Calculated properties

We ran MVS on CoFe₂Zn (P4mm) (remark: another spin order may be lower) and found that its net magnetic moment is 7.14 μB/formula unit.
When W2CoPt (Pmmm) is calculated with r2SCAN+SOC (remark: another spin order may be lower), the net magnetic moment is 1.05 μB/formula unit.
We ran DFT (PBE) on Ti₃Ni₂Ga₆ (Pmmn) and found that its net magnetic moment is 0.00 μB/formula unit.
When VRuSi (P-62m) is calculated with DFT (PBE) (remark: another spin order may be lower), the net magnetic moment is 0.94 μB/formula unit.